Computed values

In the lab, Mg2GeO4 (spinel, Fd-3m) shows an optical gap of 5.1 eV (film, spectroscopic ellipsometry). spinel magnesium orthogermanate was studied in GW (G0W0@r²SCAN), where its calculated E_gap equals 6.57 eV.
Within DFT (LDA), Cs3TlF4 (R3m, #160) is found to have a formation energy per atom of -2.58 eV per atom.
NbBr4 (C2/m) (at 600 K) was studied in r²SCAN+rVV10, where its median mean free path (MFP) of heat-conducting phonons equals 5.9 nm, its κ-weighted median phonon speed equals 1.6 km s⁻¹ and its median τ of heat-carrying phonons equals 3.5 ps.
PbCo2SbO6 (R3, #146) was studied in r²SCAN+U, where its m*_DOS (electrons) equals 11 m_e, its Nc at 300 K equals 9.1e+20 cm⁻³, its energy of the next same-spin conduction band above the lowest conduction band equals 0.00 eV, its hole effective mass mp* equals 13 m_e, its DOS effective mass m*_DOS (holes) equals 10 m_e and its valence band effective density of states Nv at 300 K equals 8.4e+20 cm⁻³.
Ge_Si–Si_i in diamond cubic elemental silicon was studied in hybrid DFT (HSE06), where its total spin moment for q = +2 equals 0 μ_B, its total spin moment for q = 0 equals 0 μ_B and its total spin moment for q = -1 equals 1 μ_B.
a (11-23)-oriented Ti2MnFe3 surface (P63/mmc, #194) was studied in DFT (r2SCAN), where its E_surf equals 2.51 J m-2.
Within r²SCAN+rVV10, Ir2VTe2 (Pbam, #55) is found to have a barrier height for layer gliding of 1.07 meV/Å^2 and a barrier height for layer gliding (at the higher-barrier gap where there are two) of 1.07 meV/Å^2.
a (100)-oriented MgCd2Se2S surface (Cmc21, #36) (CdSe-terminated, with MgS beneath, from the bulk band edges) was studied in hybrid DFT (HSE06), where its surface electron affinity equals 4.32 eV.
Conduction electrons in Hf2ZrNi4Bi2Sb2 (I-42m, #121) was studied in HSE06 with spin–orbit coupling, where its thermopower at 300 K for a doping level of 1e+18 cm⁻³ equals -496 uV/K, its thermopower at 300 K for a doping level of 1e+19 cm⁻³ equals -306 uV/K, its thermopower at 300 K for a doping level of 1e+20 cm⁻³ equals -148 uV/K and its thermopower at 300 K for a doping level of 1e+21 cm⁻³ equals -47 uV/K.
Within PET-OMAD-S (machine-learned potential), CaAg2Ga3 (P6/mmm, #191) is found to have a lowest optical phonon frequency at Γ (imaginary shown as negative) of 19.24 cm^-1.
CdI2-type silicon(IV) sulfide (P-3m1, #164) was studied in HSE06+D3, where its static dielectric constant ε0 equals 10.5.
Ba4PdPt (C2/c, #15) was studied in r²SCAN+rVV10, where its density of states at the Fermi level with spin-orbit coupling equals 0.50 per eV per atom.